{"formula": "Ba2LaTaO6", "sg": "C2/m, monoclinic", "xc": "r2SCAN", "EFG tensor eigenvalue Vzz for Ba [×10²¹ V/m²]": -6.27, "barium electric field gradient (EFG) asymmetry parameter": 0.71, "magnitude of CQ(Ba) [MHz]": 35.8, "highest Ba NQR frequency [MHz]": 19.3, "EFG tensor eigenvalue Vzz for La [×10²¹ V/m²]": -5.10, "lanthanum electric field gradient (EFG) asymmetry parameter": 0.66}
{"formula": "CsCe(CO3)2", "sg": "C2/c, monoclinic", "xc": "r²SCAN+U", "EFG tensor eigenvalue Vzz for Cs [×10²¹ V/m²]": 2.87, "cesium electric field gradient (EFG) asymmetry parameter": 0.99, "magnitude of CQ(Cs) [MHz]": 0.238, "highest Cs NQR frequency [MHz]": 0.046, "EFG tensor eigenvalue Vzz for C [×10²¹ V/m²]": 2.89, "carbon electric field gradient (EFG) asymmetry parameter": 0.19}
{"formula": "Hf4InAlC2", "sg": "P-6m2, hexagonal", "xc": "r2SCAN", "EFG tensor eigenvalue Vzz for In [×10²¹ V/m²]": -25.8, "indium electric field gradient (EFG) asymmetry parameter": 0.00, "magnitude of CQ(In) [MHz]": 482, "highest In NQR frequency [MHz]": 80.3, "EFG tensor eigenvalue Vzz for Al [×10²¹ V/m²]": -5.23, "aluminum electric field gradient (EFG) asymmetry parameter": 0.00}
{"formula": "La4SbP2Se", "sg": "P2/m, monoclinic", "xc": "r²SCAN+rVV10", "EFG tensor eigenvalue Vzz for Sb [×10²¹ V/m²]": 1.21, "antimony electric field gradient (EFG) asymmetry parameter": 0.47, "magnitude of CQ(Sb) [MHz]": 15.8, "highest Sb NQR frequency [MHz]": 4.57, "EFG tensor eigenvalue Vzz for Se [×10²¹ V/m²]": -1.84, "selenium electric field gradient (EFG) asymmetry parameter": 0.27}
{"formula": "Eu2Cu(SO4)2(TeO3)2", "sg": "P-1", "xc": "r²SCAN+U", "EFG tensor eigenvalue Vzz for S [×10²¹ V/m²]": -1.62, "sulfur electric field gradient (EFG) asymmetry parameter": 0.93, "magnitude of CQ(S) [MHz]": 2.72, "highest S NQR frequency [MHz]": 1.54}
{"formula": "MgMnP2O7", "sg": "P21/c", "xc": "r²SCAN+U", "EFG tensor eigenvalue Vzz for Mg [×10²¹ V/m²]": 2.33, "magnesium electric field gradient (EFG) asymmetry parameter": 0.16, "magnitude of CQ(Mg) [MHz]": 11.2, "highest Mg NQR frequency [MHz]": 3.35, "EFG tensor eigenvalue Vzz for Mn [×10²¹ V/m²]": 3.20, "manganese electric field gradient (EFG) asymmetry parameter": 0.78}
{"formula": "Nd3Cu3Sb4", "sg": "I-43d, cubic", "xc": "r2SCAN", "EFG tensor eigenvalue Vzz for Cu [×10²¹ V/m²]": -0.149, "copper electric field gradient (EFG) asymmetry parameter": 0.00, "magnitude of CQ(Cu) [MHz]": 0.793, "highest Cu NQR frequency [MHz]": 0.397, "EFG tensor eigenvalue Vzz for Sb [×10²¹ V/m²]": -17.7, "antimony electric field gradient (EFG) asymmetry parameter": 0.00}
{"formula": "SrCuCoF6", "sg": "C2, monoclinic", "xc": "r²SCAN+U", "EFG tensor eigenvalue Vzz for Sr [×10²¹ V/m²]": -3.11, "strontium electric field gradient (EFG) asymmetry parameter": 0.47, "magnitude of CQ(Sr) [MHz]": 22.9, "highest Sr NQR frequency [MHz]": 3.75, "EFG tensor eigenvalue Vzz for Cu [×10²¹ V/m²]": -23.5, "copper electric field gradient (EFG) asymmetry parameter": 0.03}
{"formula": "FeNi6Pd2", "sg": "C2/m, monoclinic", "xc": "r2SCAN", "EFG tensor eigenvalue Vzz for Fe [×10²¹ V/m²]": 0.68, "iron electric field gradient (EFG) asymmetry parameter": 0.87, "EFG tensor eigenvalue Vzz for Pd [×10²¹ V/m²]": -0.97, "palladium electric field gradient (EFG) asymmetry parameter": 0.79, "magnitude of CQ(Pd) [MHz]": 15.5, "highest Pd NQR frequency [MHz]": 4.25}
{"formula": "Rb3Nb2Br9", "sg": "P6_3/mmc, hexagonal", "xc": "r²SCAN+rVV10", "EFG tensor eigenvalue Vzz for Nb [×10²¹ V/m²]": -9.67, "niobium electric field gradient (EFG) asymmetry parameter": 0.02, "magnitude of CQ(Nb) [MHz]": 74.8, "highest Nb NQR frequency [MHz]": 12.5}
{"formula": "Rb2MnSbF6", "sg": "I4/mmm, tetragonal", "xc": "r²SCAN+U", "EFG tensor eigenvalue Vzz for Rb [×10²¹ V/m²]": 1.92, "rubidium electric field gradient (EFG) asymmetry parameter": 0.00, "magnitude of CQ(Rb) [MHz]": 6.20, "highest Rb NQR frequency [MHz]": 3.10, "EFG tensor eigenvalue Vzz for Mn [×10²¹ V/m²]": -5.38, "manganese electric field gradient (EFG) asymmetry parameter": 0.00}
{"formula": "ScMg14Ag", "sg": "P4/mmm, tetragonal", "xc": "r2SCAN", "EFG tensor eigenvalue Vzz for Sc [×10²¹ V/m²]": 0.23, "scandium electric field gradient (EFG) asymmetry parameter": 0.00, "magnitude of CQ(Sc) [MHz]": 1.20, "highest Sc NQR frequency [MHz]": 0.257, "EFG tensor eigenvalue Vzz for Ag [×10²¹ V/m²]": -2.23, "silver electric field gradient (EFG) asymmetry parameter": 0.00}
{"formula": "Ca2InIrO6", "sg": "P2_1/c, monoclinic", "xc": "r2SCAN", "EFG tensor eigenvalue Vzz for Ca [×10²¹ V/m²]": -3.01, "calcium electric field gradient (EFG) asymmetry parameter": 0.59, "magnitude of CQ(Ca) [MHz]": 2.97, "highest Ca NQR frequency [MHz]": 0.613, "EFG tensor eigenvalue Vzz for In [×10²¹ V/m²]": 6.57, "indium electric field gradient (EFG) asymmetry parameter": 0.66}
{"formula": "Hf2VFe3", "sg": "R-3m, rhombohedral", "xc": "r2SCAN", "EFG tensor eigenvalue Vzz for Hf [×10²¹ V/m²]": 0.14, "hafnium electric field gradient (EFG) asymmetry parameter": 0.00, "magnitude of CQ(Hf) [MHz]": 11.5, "highest Hf NQR frequency [MHz]": 2.47, "EFG tensor eigenvalue Vzz for V [×10²¹ V/m²]": -2.67, "vanadium electric field gradient (EFG) asymmetry parameter": 0.00}
{"formula": "Na2MnOsO6", "sg": "I4/m, tetragonal", "xc": "r²SCAN+U", "EFG tensor eigenvalue Vzz for Na [×10²¹ V/m²]": -0.88, "sodium electric field gradient (EFG) asymmetry parameter": 0.00, "magnitude of CQ(Na) [MHz]": 2.20, "highest Na NQR frequency [MHz]": 1.10, "manganese electric field gradient (EFG) asymmetry parameter": 0.00}
{"formula": "Mn(CO3)(O2)", "sg": "P1", "xc": "r²SCAN+U+rVV10", "EFG tensor eigenvalue Vzz for Mn [×10²¹ V/m²]": 6.01, "magnitude of CQ(Mn) [MHz]": 47.9, "highest Mn NQR frequency [MHz]": 14.3, "EFG tensor eigenvalue Vzz for C [×10²¹ V/m²]": 2.93, "carbon electric field gradient (EFG) asymmetry parameter": 0.40}
{"formula": "C12H14CoLiN10O2", "sg": "C2/c, monoclinic", "xc": "r²SCAN+rVV10", "EFG tensor eigenvalue Vzz for Li [×10²¹ V/m²]": -0.084, "lithium electric field gradient (EFG) asymmetry parameter": 0.95, "magnitude of CQ(Li) [MHz]": 0.081, "highest Li NQR frequency [MHz]": 0.046, "EFG tensor eigenvalue Vzz for Co [×10²¹ V/m²]": 0.65, "cobalt electric field gradient (EFG) asymmetry parameter": 0.52}
{"formula": "Nb6RuIr", "sg": "Pm-3, cubic", "xc": "r2SCAN", "EFG tensor eigenvalue Vzz for Nb [×10²¹ V/m²]": 10.0, "niobium electric field gradient (EFG) asymmetry parameter": 0.05, "magnitude of CQ(Nb) [MHz]": 77.6, "highest Nb NQR frequency [MHz]": 12.9, "EFG tensor eigenvalue Vzz for Ru [×10²¹ V/m²]": 0.00, "EFG tensor eigenvalue Vzz for Ir [×10²¹ V/m²]": 0.00}
{"formula": "YNiIn5", "sg": "P4/mmm", "xc": "r2SCAN", "EFG tensor eigenvalue Vzz for Y [×10²¹ V/m²]": 0.23, "yttrium electric field gradient (EFG) asymmetry parameter": 0.00, "EFG tensor eigenvalue Vzz for Ni [×10²¹ V/m²]": -0.50, "nickel electric field gradient (EFG) asymmetry parameter": 0.00, "magnitude of CQ(Ni) [MHz]": 1.97, "highest Ni NQR frequency [MHz]": 0.986}
{"formula": "stannite Ag2CdSnS4", "xc": "r²SCAN+rVV10", "EFG tensor eigenvalue Vzz for S [×10²¹ V/m²]": 11.3, "sulfur electric field gradient (EFG) asymmetry parameter": 0.46, "magnitude of CQ(S) [MHz]": 18.9, "highest S NQR frequency [MHz]": 9.78}
{"formula": "YAg4Zn", "sg": "C2/m, monoclinic", "xc": "r2SCAN", "EFG tensor eigenvalue Vzz for Y [×10²¹ V/m²]": 3.90, "yttrium electric field gradient (EFG) asymmetry parameter": 0.15, "EFG tensor eigenvalue Vzz for Zn [×10²¹ V/m²]": -1.76, "zinc electric field gradient (EFG) asymmetry parameter": 0.58, "magnitude of CQ(Zn) [MHz]": 5.20, "highest Zn NQR frequency [MHz]": 1.47}
{"formula": "Fr2LiTaSe4", "sg": "Fddd, orthorhombic", "xc": "r²SCAN+rVV10", "EFG tensor eigenvalue Vzz for Ta [×10²¹ V/m²]": -6.16, "tantalum electric field gradient (EFG) asymmetry parameter": 0.51, "magnitude of CQ(Ta) [MHz]": 472, "highest Ta NQR frequency [MHz]": 98.4, "EFG tensor eigenvalue Vzz for Se [×10²¹ V/m²]": 1.23, "selenium electric field gradient (EFG) asymmetry parameter": 0.87}
{"formula": "Fe4B6O12S", "sg": "Cm, monoclinic", "xc": "r²SCAN+U", "EFG tensor eigenvalue Vzz for S [×10²¹ V/m²]": -0.63, "sulfur electric field gradient (EFG) asymmetry parameter": 0.85, "magnitude of CQ(S) [MHz]": 1.06, "highest S NQR frequency [MHz]": 0.594}
{"formula": "Cu2CoGeSe4", "sg": "Pmn2_1, orthorhombic", "xc": "r2SCAN", "EFG tensor eigenvalue Vzz for Cu [×10²¹ V/m²]": -1.69, "copper electric field gradient (EFG) asymmetry parameter": 0.42, "magnitude of CQ(Cu) [MHz]": 8.99, "highest Cu NQR frequency [MHz]": 4.62, "EFG tensor eigenvalue Vzz for Co [×10²¹ V/m²]": 1.94, "cobalt electric field gradient (EFG) asymmetry parameter": 0.32}